We ran r²SCAN on ScTi2N2 (No. 12) and found that its volume of the unit cell (20 atoms) is 242.4 Å³.
When NaBaVF6 (P312) is calculated with r2SCAN+U, the volume of the conventional unit cell is 147.6 Å³ and the number of atoms in the cell is 9.
We ran r²SCAN on BaSn3Pd (No. 107) and found that its cell volume is 272.9 Å³ and its number of atoms in the cell is 10.
We ran r2SCAN+SOC on Ti2TaWN2 (No. 99) and found that its unit cell volume is 73.61 Å³ and its number of atoms in the cell is 6.
We ran r²SCAN on SrCu2GeS4 (No. 154) and found that its volume of the conventional unit cell is 496.1 Å³ and its number of formula units Z is 3.
When CsLiTeBr5Cl (P1) is calculated with PET-OMAD-S (machine-learned potential), the unit cell volume (9 atoms) is 330.3 Å³.
We ran PBE+U on Mn4FeVO8 (No. 12) and found that its volume of the unit cell (56 atoms) is 669.8 Å³.
We ran LDA on BaPtSn3 (No. 107) and found that its volume of the conventional unit cell (Z = 2) is 256.6 Å³.
When Cu2In2SeS3 (No. 5) is calculated with r²SCAN, the unit cell volume is 352.0 Å³ and the number of formula units Z is 2.
When Ag2FeSnSe4 (No. 82) is calculated with r²SCAN, the cell volume is 421.8 Å³, the number of formula units Z is 2 and the volume per atom is 26.36 Å³.
When Mg2Pt3As (No. 166) is calculated with SevenNet-0 (machine-learned potential), the volume of the unit cell (hexagonal axes) is 315.2 Å³ and the number of formula units Z is 3.
We ran MACE-MPA-0 (machine-learned potential) on In3AlSb2As2 (Pmm2) and found that its conventional cell volume is 249.1 Å³ and its number of atoms in the cell is 8.
We ran GGA-PBEsol on Y2TeH4 (R-3m) and found that its unit-cell volume (hexagonal axes) is 278.7 Å³, its number of atoms in the cell is 21 and its volume per atom is 13.27 Å³.
When NbIr5 (No. 10) is calculated with MACE-MPA-0 (machine-learned potential), the volume of the conventional unit cell (Z = 1) is 89.98 Å³.
We ran r²SCAN on Gd3Ga5O12 (P-3m1) and found that its cell volume V is 242.4 Å³ and its number of atoms in the cell is 20.
When BaSnSb2 (I-42d) is calculated with GGA-PBE, the cell volume V (Z = 4) is 622.9 Å³.